Computed values

Mn2TlRb2F7 [I4/mmm, tetragonal]
functional: r2SCAN+U
mean Bader charge (Rb): 0.90 e
mean Bader charge (Tl): 0.88 e
mean Bader charge (Mn): 1.64 e
mean Bader charge (F): -0.85 e

SnMnTeO6 [P321, trigonal], 119Sn nuclear gamma resonance (NGR) spectrum
functional: r2SCAN
isomer shift against CaSnO3 or SnO2 (Sn): 0.12 mm/s
quadrupole splitting (Sn): 0.26 mm/s
field gradient Vzz (Sn): -3.17 ×10²¹ V/m²
field gradient's asymmetry (Sn): 0.15

YRbGeSe3 [P21/m, monoclinic], neutral germanium vacancy (V(Ge)), Ge-rich
functional: r2SCAN+rVV10
defect formation energy: 1.67 eV

ordered Mg0.5Cd0.5S [R3m, rhombohedral], at 6 GPa
functional: r2SCAN
remark: without LO-TO splitting
top optical phonon: 389 cm⁻¹

Ra3Fe2O8 [R-3m]
functional: r2SCAN+U shifted to the HSE06 gap
refractive index at 589 nm (across c): 2.10
refractive index at 589 nm (along c): 0.99

Bi2Se3O10 [C2/c, monoclinic], (100) surface plane, O-terminated, with O and Bi beneath, from the bulk band edges
functional: r2SCAN
surface ionization energy: 7.35 eV

Nb6C5(11-1) deposited on TiN(100)
functional: r2SCAN+rVV10
work of separation: 1.91 J/m²
shortest distance across: 2.18 Å
contact potential: 0.768 eV

ScYAs [I4/mmm, tetragonal]
functional: r2SCAN
remark: metallic, and in good metals electrons carry most of the heat
bulk over shear modulus: 1.51
longitudinal sound speed: 5.41 km/s
transverse sound speed: 3.21 km/s
mean sound speed: 3.55 km/s
Debye temperature: 375 K
minimum lattice thermal conductivity: 0.83 W/(m K)

MgCa2Ba8 [C2/m, monoclinic]
functional: r2SCAN
electrons per atom (filled shells, Ba 5p): 6.0
band centre from the Fermi level (filled shells, Ba 5p): -14.60 eV

Zn2PdHf3 [P4mm, tetragonal]
functional: r2SCAN
remark: metallic, and in good metals electrons carry most of the heat
bulk over shear modulus: 2.20
longitudinal sound speed: 4.22 km/s
transverse sound speed: 2.24 km/s
mean sound speed: 2.50 km/s
Debye temperature: 285 K
minimum lattice thermal conductivity: 0.70 W/(m K)

EuNaK2Cl6 [R-3m, rhombohedral]
functional: r2SCAN+rVV10
electron mass (in the ab plane): 8.2 m_e
electron mass (along c): 4.0 m_e

1T-NbTe2, +0.75% uniaxial strain along [11-20]
functional: r2SCAN+D3(BJ)
density of states within about 0.2 eV of the Fermi level: 0.632 states/eV per atom
mean Fermi velocity: 4.516 10⁵ m/s
energy relative to the unstrained cell: 0.426 meV/atom
uniaxial stress, positive in tension: 0.705 GPa

Al2Sc6Ba7O19 [P63/mmc, hexagonal]
functional: r2SCAN
distance to the next valence band: 0.00 eV

InAlO3 [P63/mmc], Al vacancy
functional: r2SCAN with HSE06 band edges
remark: further charges may be stable
emission width at 300 K (electron capture at charge 0): 0.47 eV

ErPmK2Te4 [P2/m, monoclinic]
functional: r2SCAN+rVV10
distance to the next valence band: 0.00 eV

AuAsO4 [C2/c, monoclinic], silicon at the arsenic position (Si(As))
functional: r2SCAN with HSE06 band edges
emission width at 300 K (electron capture at charge 0): 0.33 eV

ordered PtSe0.5S0.5 [P-4m2, tetragonal]
functional: r2SCAN
electron Frohlich coupling: 0.219
electron polaron binding: 3.2 meV
electron polaron mass: 0.87 m_e
mean longitudinal polar phonon: 14 meV

CaZnF4(112) deposited on BeS(110)
functional: r2SCAN+rVV10
work of separation: 1.18 J/m²
shortest distance across: 1.53 Å
interface dipole: -0.66 eV

NaF(100) deposited on PdS(101), coincidence cell 2
functional: r2SCAN+rVV10
work of separation: 0.384 J/m²
shortest distance across: 2.17 Å
interface dipole: -0.994 eV

LaCuSn [P63/mmc], holes
functional: HSE06 with spin–orbit coupling
Seebeck coefficient at 300 K (doping 1e+18 per cm³): -11 μV/K
Seebeck coefficient at 300 K (doping 1e+19 per cm³): -11 μV/K
Seebeck coefficient at 300 K (doping 1e+20 per cm³): -11 μV/K

TmRbS2 [R-3m, rhombohedral], at 600 K
functional: r2SCAN+rVV10
frequency below which heat is carried in 100 nm grains (50%): 62 cm-1
frequency below which heat is carried in 100 nm grains (90%): 116 cm-1

Pd6La2As [C2/m, monoclinic]
functional: r2SCAN
mean interband ε2 from 800 to 2500 nm: 30

SrCu2B2O6 [I-42m, tetragonal]
functional: r2SCAN and HSE06
static permittivity: 6.7

Pt2FeMo [I4/mmm, tetragonal]
functional: r2SCAN
colour CIELAB (L*): 81
colour CIELAB (a*): -1
colour CIELAB (b*): 0.00
colour CIELAB (C*): 1

CeMg2Si2-type Pd2BaAs2
functional: r2SCAN
permittivity at 633 nm (ε1): 1.9
permittivity at 633 nm (ε2): 9.7

Ca2SrP2 [P-3m1, trigonal], hydrogen interstitial (H(i))
functional: r2SCAN+rVV10 with HSE06 band edges
remark: further charges may be stable
transition level above valence band (+1/-1): 1.22 eV
transition level below conduction band (+1/-1): 1.10 eV

Ag2HgI4 [P-42m], I vacancy
functional: DD-RSH-CAM
transition level above valence band (+1/-1): 1.70 eV
transition level below conduction band (+1/-1): 1.15 eV

LaSc4In5 [P4/mmm]
functional: r2SCAN
mean Bader basin volume (La): 25.6 Å³
mean Bader basin volume (Sc): 13.6 Å³
mean Bader basin volume (In): 31.8 Å³

LiBiAs2O7 [C2]
functional: r2SCAN with spin–orbit coupling
valence spin splitting: 3 meV
conduction spin splitting: 79 meV
conduction spin splitting coefficient α: 0.55 eV Å

IrPdSn4 [P4/mmm]
functional: r2SCAN
electrons per atom (filled shells, Sn 5p): 2.5
band centre from the Fermi level (filled shells, Sn 5p): -3.83 eV

Mg2SbN3 [Imm2, orthorhombic], temperature: 300
functional: r2SCAN
lattice thermal conductivity in its best direction at 300 K by the Boltzmann equation in r2SCAN: 76.59 W/(m K)
mean lattice thermal conductivity with one isotope of each element at 300 K by the Boltzmann equation in r2SCAN: 58.30 W/(m K)
share of the heat-carrying phonons' scattering that is by four-phonon collisions at 300 K by the Boltzmann equation in r2SCAN: 2.4 %
free path beyond which half of the heat is carried at 300 K by the Boltzmann equation in r2SCAN: 172.9 nm
lattice thermal conductivity along a at 300 K by the Boltzmann equation in r2SCAN: 43.69 W/(m K)
lattice thermal conductivity along b at 300 K by the Boltzmann equation in r2SCAN: 76.59 W/(m K)

25.8Ta2O5-44ZrO2-30.2TiO2 glass (mol%)
functional: r2SCAN+rVV10
remark: a learned potential made the glass
density: 6.272 g/cm³
Young's modulus: 117.144 GPa
mean coordination of the cations: 5.952
mean bond length: 2.023 Å
formation energy: -3.302 eV/atom